DFT results

Na2LaBiSe4 in P2/m by r2SCAN+rVV10 => Bi quadrupolar coupling constant CQ (absolute value) 29.5 MHz, max. NQR freq. (Bi) 4.77 MHz
BONH2 in Pna21 by an optimally tuned hybrid => calculated electronic band gap 8.83 eV
(10-10)-oriented intermetallic ScZnIn surface in P-62m, 6.6 Å slab by r2SCAN+SOC => average DOS within approximately ±0.2 eV of the Fermi level 0.855 states/eV per atom
HgGeWO6 in P312 by DFT (r2SCAN) => electron effective mass for density of states calculations 0.80 m_0, effective density of states at the conduction band edge at 300 K 1.8e+19 per cm³, energy distance from the lowest conduction band to the next 0.58 eV, mh* 1.0 m_0, hole DOS mass mdh 1.7 m_0, Nv at 300 K 5.4e+19 per cm³
intermetallic Ni3Pt in Pmmm by DFT (r2SCAN) => reflectance (λ = 450 nm) 68 %, reflectance (λ = 550 nm) 68 %, reflectance (λ = 633 nm) 71 %, reflectance (λ = 650 nm) 71 %
Pd(BF4)F in P4/n by GW (G0W0@r2SCAN) => calculated electronic band gap 4.04 eV
rubidium potassium cobalt oxide (Rb2K4Co2O5) in P42/mnm by r2SCAN+U => Rb 4p orbital occupancy per atom 6.0, occupied Rb 4p band center relative to the valence band maximum -11.70 eV, K 3p orbital occupancy per atom 5.9, occupied K 3p band center relative to the valence band maximum -13.63 eV, Co 3d orbital occupancy per atom 7.2, occupied Co 3d band center relative to the valence band maximum -2.97 eV
thallium magnesium beryllium sulfide (TlMg7Be8S16) in P-4 by r2SCANh => ΔHf -1.30 eV atom⁻¹
β-Si3N4 in P63/m, (Si_N + O_i) complex by DFT (r2SCAN) (remark: Si_N–O_i can rearrange into a lower defect; the host may rearrange around O_i(-2)) => E_bind (Si_N^+ + O_i^2- ⇌ (Si_N-O_i)^-, isolated defects minus complex) 3.23 eV, E_bind (Si_N^- + O_i^2- ⇌ (Si_N-O_i)^3-, isolated defects minus complex) -0.06 eV
Sr2MgAg3Zn4 in P-4m2 by DFT (r2SCAN) => ΔHf -0.19 eV atom⁻¹
Mn9CoPt2 in P-3m1 by PBEsol+DMFT (remark: not the ground state) => largest local d moment surviving at long times in the paramagnet 1.454 μB, max. instantaneous d moment 2.468 μB, effective mass enhancement 2.430
Cu2GeS3 in Imm2 by DFT (r2SCAN) => wavelength of the reflectance dip 520 nm, reflectance at the dip minimum 26 %